Computed values

Crystal & Space group & Theory & Result \\
\hline
Co3Si & Pm-3m & PBEsol & lowest zone-center optical phonon frequency (negative if imaginary) 197.2 cm^-1 \\
triclinic La2 Mo1 O6 Zn1 & P-1 & r2SCAN+U & ΔE_f -2.88 eV/atom \\
monoclinic Cl4 Fe1 H1 & P2_1/m & r2SCAN+U+rVV10 & energy above hull (E_hull) 83 meV per atom; mass density 2.18 g/cm³ \\
tetragonal ammonium tetrafluorogallate & I4/mcm & r2SCAN+rVV10 & nearest-neighbour N–H distance 1.02 Å; nearest-neighbour Ga–F distance 1.84 Å \\
tetragonal Al1 Fe4 Ti5 & P4/mmm & r2SCAN+SOC & spin magnetization 0.15 T \\
monoclinic Sc1 Ti5 Zn6 & C2/m & r²SCAN & ρλ figure of merit along the worst transport axis 42.5 ×10⁻¹⁶ Ω m² \\
rhombohedral In3 K3 O8 Ru1 & R-3m & r²SCAN & magnetization 0.10 T \\
rhombohedral Cs1 Er1 I6 Li2 & R-3 & r2SCAN+rVV10 & effective mass of electrons 1.90 m0 \\